- β-Ga2O3/β-In0.25Ga1.75O3 on β-AlIn0.5Ga0.5O3(010): a dielectric-dependent hybrid+SOC conduction band offset (second layer relative to the first layer) -0.197 eV, calculated band gap Eg of the first layer 4.93 eV, calculated band gap Eg of the second layer 4.78 eV
- AlAs/GaAsSb (Sb fraction 0.6875) heterojunction grown on In0.25Ga0.75As(110): HSE06+SOC conduction band offset (second layer relative to the first layer) -0.0785 eV, calculated band gap Eg of the first layer 1.92 eV
- In0.25Al0.3125Ga0.4375As/InP on InP(001): HSE06+SOC conduction band offset (second layer relative to the first layer) -0.105 eV, valence band offset (first layer relative to the second layer) 0.380 eV, calculated band gap Eg of the first layer 1.110 eV, calculated band gap Eg of the second layer 1.384 eV
- CdTe/Hg0.3125Mg0.6875Se0.1875Te0.8125 heterojunction grown on CdTe(001): HSE06+SOC conduction band offset (second layer relative to the first layer) -0.005 eV, valence band offset (first layer relative to the second layer) 0.228 eV, calculated band gap Eg of the first layer 1.266 eV, calculated band gap Eg of the second layer 1.489 eV
- BiScO3/NaTa0.5Nb0.5O3 heterojunction grown on KTaO3(001): a dielectric-dependent hybrid+SOC (remark: this method failed a lab check: barrier for electrons) conduction band offset (second layer relative to the first layer) -0.686 eV
- K0.5Na0.5SbO3/AgNbO3 heterojunction grown on AgNbO3(001): a dielectric-dependent hybrid+SOC (remark: this method failed a lab check: barrier for electrons) conduction band offset (second layer relative to the first layer) 1.175 eV
- CdS/GaAsSb (Sb fraction 0.5) heterojunction grown on InP(110): HSE06+SOC (remark: this method failed a lab check: barrier for electrons) conduction band offset (second layer relative to the first layer) 0.436 eV
- Al0.0625Ga0.9375As0.5625Sb0.4375/InAlAs (In fraction 0.4375) heterojunction grown on InP(001): HSE06+SOC conduction band offset (second layer relative to the first layer) 0.118 eV, valence band offset (first layer relative to the second layer) 0.646 eV, calculated band gap Eg of the first layer 0.764 eV, calculated band gap Eg of the second layer 1.53 eV
- BaZr0.5Sn0.5O3/BaSnO3 heterojunction grown on LaInO3(001): a dielectric-dependent hybrid+SOC (remark: this method failed a lab check: barrier for electrons) conduction band offset (second layer relative to the first layer) -3.531 eV
- InGaAs (In fraction 0.9375)/In0.25Al0.75As0.25Sb0.75 heterojunction grown on In0.875Al0.125As(001): HSE06+SOC conduction band offset (second layer relative to the first layer) 1.34 eV, valence band offset (first layer relative to the second layer) -0.266 eV, calculated band gap Eg of the first layer 0.322 eV, calculated band gap Eg of the second layer 1.40 eV
- Ge/ZnMgSe (Zn fraction 0.6875) heterojunction grown on GaAs(110): HSE06+SOC (remark: this method failed a lab check: barrier for electrons) conduction band offset (second layer relative to the first layer) 0.114 eV
- AlGaAs (Al fraction 0.125)/In0.0625Al0.3125Ga0.625As0.75P0.25 heterojunction grown on In0.125Al0.875As(001): HSE06+SOC conduction band offset (second layer relative to the first layer) 0.258 eV, valence band offset (first layer relative to the second layer) 0.180 eV, calculated band gap Eg of the first layer 1.28 eV, calculated band gap Eg of the second layer 1.72 eV
- GaSb/InAlAs (In fraction 0.5) heterojunction grown on In0.55Ga0.45As(001): HSE06+SOC conduction band offset (second layer relative to the first layer) -0.370 eV, valence band offset (first layer relative to the second layer) 1.13 eV, calculated band gap Eg of the first layer 0.650 eV, calculated band gap Eg of the second layer 1.41 eV
- In0.75Ga0.25As/In0.375Al0.625As0.6875Sb0.3125 on In0.25Al0.75As(001): HSE06+SOC conduction band offset (second layer relative to the first layer) 0.941 eV, valence band offset (first layer relative to the second layer) -0.118 eV, calculated band gap Eg of the first layer 0.468 eV, calculated band gap Eg of the second layer 1.29 eV
- GaAs/AlP heterojunction grown on Al0.5Ga0.5P(110): HSE06+SOC conduction band offset (second layer relative to the first layer) -0.334 eV, valence band offset (first layer relative to the second layer) 1.39 eV, calculated band gap Eg of the first layer 1.17 eV, calculated band gap Eg of the second layer 2.22 eV
- AlSb/In0.3125Ga0.6875As0.4375Sb0.5625 on InAs(001): HSE06+SOC conduction band offset (second layer relative to the first layer) -0.892 eV, valence band offset (first layer relative to the second layer) -0.225 eV, calculated band gap Eg of the first layer 1.419 eV, calculated band gap Eg of the second layer 0.302 eV
- Al0.1875Ga0.8125N/In0.375Ga0.625N on In0.125Ga0.875N(0001): HSE06+SOC conduction band offset (second layer relative to the first layer) -1.06 eV, calculated band gap Eg of the first layer 3.35 eV, calculated band gap Eg of the second layer 1.87 eV
- AlAs/GaP heterojunction grown on GaAs0.375P0.625(110): HSE06+SOC conduction band offset (second layer relative to the first layer) 0.482 eV, valence band offset (first layer relative to the second layer) 0.0515 eV, calculated band gap Eg of the first layer 1.60 eV, calculated band gap Eg of the second layer 2.13 eV
- β-AlIn0.25Ga0.75O3/β-Al1.25In0.5Ga0.25O3 heterojunction grown on β-AlIn0.25Ga0.75O3(001): a dielectric-dependent hybrid+SOC conduction band offset (second layer relative to the first layer) -0.130 eV, calculated band gap Eg of the first layer 5.753 eV, calculated band gap Eg of the second layer 5.604 eV
- InAs/In0.9375Al0.0625As0.5P0.5 heterojunction grown on InAs(001): HSE06+SOC conduction band offset (second layer relative to the first layer) 0.302 eV, valence band offset (first layer relative to the second layer) 0.137 eV, calculated band gap Eg of the first layer 0.300 eV, calculated band gap Eg of the second layer 0.739 eV
- AlAs/InGaP (In fraction 0.3125) heterojunction grown on GaAs(001): HSE06+SOC conduction band offset (second layer relative to the first layer) 0.133 eV, valence band offset (first layer relative to the second layer) -0.145 eV, calculated band gap Eg of the first layer 1.971 eV, calculated band gap Eg of the second layer 1.960 eV
- SiGe (Ge fraction 0.28125)/SiSn (Sn fraction 0.125) heterojunction grown on Si0.875Sn0.125(001): HSE06+SOC conduction band offset (second layer relative to the first layer) 0.0515 eV, calculated band gap Eg of the first layer 0.803 eV, calculated band gap Eg of the second layer 0.829 eV
- Al0.5Ga0.5N/In0.1875Al0.75Ga0.0625N on GaN(0001): HSE06+SOC conduction band offset (second layer relative to the first layer) -0.230 eV, calculated band gap Eg of the first layer 4.121 eV, calculated band gap Eg of the second layer 3.937 eV
- GaAs/In0.375Ga0.625As0.5P0.5 heterojunction grown on GaAs(001): HSE06+SOC conduction band offset (second layer relative to the first layer) -0.028 eV, valence band offset (first layer relative to the second layer) 0.144 eV, calculated band gap Eg of the first layer 1.304 eV, calculated band gap Eg of the second layer 1.420 eV